Simulation summary

DFT-r2SCAN gives ordered Rb0.4Li0.6Cl (Immm) an energy above the ground-state hull of 40 meV per atom, a cohesive energy per atom of 3.37 eV per atom and a mass density of 2.47 g/cm3.

r²SCAN+U+rVV10 gives chromium(II) bromide (CrBr2) (C2/m) an energy above the ground-state hull of 0.0 meV per atom and a mass density of 4.39 g/cm3. Experimentally, CrBr2 (C2/m) has a density of 4.236 g/cm³ (monoclinic, 298 K).

r²SCAN+rVV10 predicts that BiFrCl14 (P1) has an energy above the ground-state hull of 69 meV per atom, a mass density of 2.84 g/cm3 and a formation energy with SOC of -0.657 eV per atom.

r²SCAN+U gives Mn2Fe3SbP6O24 (R3) an energy above the ground-state hull of 9 meV per atom, a mass density of 3.58 g/cm3 and a formation energy with SOC of -2.239 eV per atom.

r²SCAN+rVV10 gives RhAgRb2Cl6 (Fm-3m) an energy above the ground-state hull of 0.0 meV per atom, a cohesive energy per atom of 3.33 eV per atom and a mass density of 3.99 g/cm3.

r²SCAN+rVV10 predicts that Na3NpPu2Te6 (C2/m) has an energy above the ground-state hull of 0.0 meV per atom, a cohesive energy per atom of 3.92 eV per atom and a mass density of 6.64 g/cm3.

r²SCAN+rVV10 gives Tl3CsBr4 (Cmmm) an energy above the ground-state hull of 49 meV per atom, a cohesive energy per atom of 2.90 eV per atom, a mass density of 5.74 g/cm3 and a formation energy with SOC of -1.116 eV per atom.

DFT-r2SCAN predicts that Ba3B10O17Br2 (C2/c) has an energy above the ground-state hull of 0.0 meV per atom, a cohesive energy per atom of 6.48 eV per atom and a mass density of 3.69 g/cm3.

DFT-r2SCAN gives TlNpO3 (P4/mbm) an energy above the ground-state hull of 43 meV per atom, a cohesive energy per atom of 5.55 eV per atom, a mass density of 9.94 g/cm3 and a formation energy with SOC of -2.548 eV per atom.

DFT-r2SCAN predicts that Y3KF10 (Fm-3m) has an energy above the ground-state hull of 0.0 meV per atom, a cohesive energy per atom of 5.87 eV per atom and a mass density of 4.29 g/cm3. Experiment gives Y3KF10 (Fm-3m) a density of 4.28 g/cm³ (cubic, 300 K).

DFT-r2SCAN predicts that LaTl3Te2O9 (P63/mmc) has an energy above the ground-state hull of 17 meV per atom, a cohesive energy per atom of 4.20 eV per atom, a mass density of 7.71 g/cm3 and a formation energy with SOC of -1.464 eV per atom.

DFT-r2SCAN gives Ag2Se2O7 (P21/c) an energy above the ground-state hull of 57 meV per atom, a cohesive energy per atom of 3.27 eV per atom and a mass density of 4.86 g/cm3.

DFT-r2SCAN predicts that TaAmRa2O6 (I4/m) has an energy above the ground-state hull of 0.0 meV per atom, a cohesive energy per atom of 6.22 eV per atom, a mass density of 9.93 g/cm3 and a formation energy with SOC of -3.218 eV per atom.

r²SCAN+rVV10 gives ordered Sr0.5Ca0.5Te (R-3m) an energy above the ground-state hull of 6 meV per atom, a cohesive energy per atom of 4.27 eV per atom, a mass density of 4.62 g/cm3 and a formation energy with SOC of -1.968 eV per atom.

r²SCAN+rVV10 predicts that RaAsH (R3m) has an energy above the ground-state hull of 0.0 meV per atom, a cohesive energy per atom of 3.18 eV per atom, a mass density of 5.92 g/cm3 and a formation energy with SOC of -0.824 eV per atom.

DFT-r2SCAN gives CuSbF7 (Imma) an energy above the ground-state hull of 0.0 meV per atom, a cohesive energy per atom of 3.66 eV per atom, a mass density of 3.75 g/cm3 and a formation energy with SOC of -2.255 eV per atom.

DFT-r2SCAN predicts that YBO3 (Cmcm) has an energy above the ground-state hull of 64 meV per atom, a cohesive energy per atom of 7.08 eV per atom and a mass density of 4.01 g/cm3.

r²SCAN+rVV10 predicts that rubidium disulfide (Rb2S2) (P-62m) has an energy above the ground-state hull of 0.0 meV per atom, a cohesive energy per atom of 3.06 eV per atom and a mass density of 2.88 g/cm3. Experiment gives Rb2S2 (phase not stated) a density of 2.79 g/cm³.

r²SCAN+rVV10 gives C24H14F12N4O8Rh2 (P-1) an energy above the ground-state hull of 278 meV per atom, a cohesive energy per atom of 5.06 eV per atom and a mass density of 2.10 g/cm3.

DFT-r2SCAN predicts that mercury(II) molybdate (HgMoO4) (C2/c) has an energy above the ground-state hull of 0.0 meV per atom, a cohesive energy per atom of 4.49 eV per atom, a mass density of 7.24 g/cm3 and a formation energy with SOC of -1.574 eV per atom.

r²SCAN+rVV10 predicts that TiBa2Se4 (Pnma) has an energy above the ground-state hull of 10 meV per atom, a cohesive energy per atom of 4.84 eV per atom and a mass density of 4.96 g/cm3.

r²SCAN+U gives MnSO4F (C2/c) an energy above the ground-state hull of 16 meV per atom and a mass density of 3.41 g/cm3.

r²SCAN+rVV10 gives UHgRbCl6 (P-31c) an energy above the ground-state hull of 121 meV per atom, a cohesive energy per atom of 3.53 eV per atom, a mass density of 3.89 g/cm3 and a formation energy with SOC of -1.818 eV per atom.

DFT-r2SCAN predicts that magnesite (MgCO3) (R-3c) has an energy above the ground-state hull of 0.0 meV per atom, a cohesive energy per atom of 5.78 eV per atom and a mass density of 3.02 g/cm3. Experiment gives MgCO3 (R-3c) a cohesive energy of 2707.7 kJ/mol, or 5.6127 eV per atom (298 K) and a density of 3 g/cm³ (magnesite, 288 to 293 K).